Calculated properties

PBEsol predicts that Ga3AlAs3Sb (space group R3m) has a unit cell volume (hexagonal axes) of 581.0 Å³ and a number of formula units Z of 3.

PET-OMat-S (machine-learned potential) predicts that trigonal cesium platinum nickel hydride (Cs2PtNiH6) (space group P-3m1) has a unit cell volume of 174.1 Å³ and a number of atoms in the cell of 10.

PBE gives orthorhombic SnSi2O6 (space group C222) a unit cell volume of 296.6 Å³ and a number of atoms in the cell of 18.

r2SCAN gives tetragonal ScAg3 intermetallic (space group I4/mmm) a unit cell volume (8 atoms) of 144.6 Å³.

PET-MAD-S 1.6 (machine-learned potential) predicts that tetragonal Zr2As2S (space group I4/mmm) has a unit cell volume (10 atoms) of 332.5 Å³ and a volume per atom of 33.25 Å³.

r2SCAN predicts that orthorhombic Ca3Ni2Ga3 intermetallic (space group Cmcm) has a unit cell volume (32 atoms) of 660.8 Å³.

HSE06 predicts that orthorhombic tin molybdenum oxide (Sn2MoO6) (space group Cmmm) has a unit cell volume (36 atoms) of 425.2 Å³.

EAM (force field) predicts that rhombohedral MoAu intermetallic (space group R-3m) has a unit cell volume (hexagonal axes, Z = 3) of 99.80 Å³.

r2SCAN gives orthorhombic rhenium manganese boride (Re7MnB16) (space group Pmma) a unit cell volume of 428.2 Å³ and a number of formula units Z of 2.

PET-OMAD-S (machine-learned potential) gives MoPt2-type VNi2 a unit cell volume (Z = 2) of 65.87 Å³.

r2SCAN predicts that monoclinic sodium cadmium hafnium oxide (Na3Cd2HfO6) (space group C2/m) has a unit cell volume of 304.6 Å³ and a number of atoms in the cell of 24.

r²SCAN+rVV10 predicts that orthorhombic lanthanum nickel palladium arsenide (LaNiPdAs2) (space group F222) has a unit cell volume of 364.9 Å³, a number of atoms in the cell of 20 and a volume per atom of 18.25 Å³.

MACE-MPA-0+D3(BJ) (machine-learned potential) gives CsNaPH (space group P3m1) a unit cell volume of 102.3 Å³ and a number of atoms in the cell of 4.

EAM (force field) gives hexagonal WCu5 intermetallic (space group P6_322) a unit cell volume (Z = 2) of 150.1 Å³ and a volume per atom of 12.50 Å³.

r2SCAN gives orthorhombic Be2SiP3 (space group Imm2) a unit cell volume of 194.2 Å³ and a number of atoms in the cell of 12.

BEEF-vdW gives cubic V3Cu intermetallic (space group Pm-3n) a unit cell volume of 105.3 Å³ and a number of formula units Z of 2.

PBEsol predicts that monoclinic InB2N3 (space group C2/m) has a unit cell volume of 279.1 Å³ and a number of atoms in the cell of 24.

r2SCAN predicts that cubic ZnSe has a unit cell volume (Z = 4) of 182.1 Å³.

PBEsol gives Mo3WSi4Ge4 (space group Immm) a unit cell volume of 338.3 Å³ and a number of atoms in the cell of 24.

PBEsol predicts that orthorhombic manganese phosphide (Mn3P) (space group Cmcm) (remark: not the ground state) has a unit cell volume of 175.1 Å³ and a number of formula units Z of 4.

r2SCAN predicts that tetragonal Fe3Al4 intermetallic (space group I4/mmm) has a unit cell volume of 178.1 Å³, a number of formula units Z of 2 and a volume per atom of 12.72 Å³.

r²SCAN+rVV10 gives chalcopyrite MgSnSb2 a unit cell volume (Z = 4) of 549.0 Å³ and a volume per atom of 34.31 Å³.

LAK gives Rh (space group Fm-3m) a unit cell volume (4 atoms) of 58.17 Å³ and a volume per atom of 14.54 Å³.

vdW-DF2 gives rhombohedral Hf3Fe4Sn intermetallic (space group R-3m) a unit cell volume (hexagonal axes) of 387.9 Å³, a number of atoms in the cell of 24 and a volume per atom of 16.16 Å³.